[DFT-PBEsol] Ba₂In₃Bi₂ (C2/m): conventional cell volume = 459.2 Å³, number of atoms in the cell = 14
[r2SCAN+rVV10] Pd5Au3 (Cmmm): unit cell volume (16 atoms) = 249.8 Å³, volume per atom = 15.61 Å³
[PET-OMat-S+D3(BJ) (machine-learned potential)] Mg₄Se₃Te (Cm): cell volume = 440.3 Å³, number of atoms in the cell = 16
[DFT (LDA)] YCrNi6 (P4/mmm): unit cell volume = 93.50 Å³, number of atoms in the cell = 8
[WC] Zr₂InC MAX phase: unit cell volume (Z = 2) = 144.5 Å³
[DFT-r2SCAN] Ag₆ZnF₈ (R-3): unit cell volume (hexagonal axes, 45 atoms) = 616.0 Å³
[r2SCAN+U] CaMg14CoO16 (P4/mmm): unit-cell volume = 308.5 Å³, number of atoms in the cell = 32
[DFT-PBE] Al₄PAs₃ (Amm2): volume of the conventional unit cell = 365.4 Å³, number of atoms in the cell = 16
[DFT-HSE06] Au2InGaO4 (P-3m1): unit-cell volume = 106.9 Å³, number of atoms in the cell = 8
[PET-OMAD-S+D3(BJ) (machine-learned potential)] tetragonal lead titanate (remark: doubtful: it relaxed to a cell whose proportions differ from the given one's by over 8%): unit-cell volume (5 atoms) = 60.28 Å³
[DFT-PBEsol] MgCdS₂ (R-3m): unit cell volume (hexagonal axes) = 223.5 Å³, number of formula units Z = 3, volume per atom = 18.62 Å³
[DFT-PBE] barium nickelate (BaNiO₃) (Pnma): cell volume V = 275.6 Å³, number of formula units Z = 4, volume per atom = 13.78 Å³
[DFT-r2SCAN] BaSr₃Be₄F₁₆ (P1): volume of the unit cell = 316.1 Å³, number of formula units Z = 1, volume per atom = 13.17 Å³
[DFT-r2SCAN] AlB2-type yttrium diboride: unit cell volume (3 atoms) = 36.45 Å³
[LAK] zinc-blende HfC (F-43m): cell volume V = 129.2 Å³, number of atoms in the cell = 8
[DFT-r2SCAN] AlZr₄S₈ (F-43m): unit-cell volume = 1128 Å³, number of atoms in the cell = 52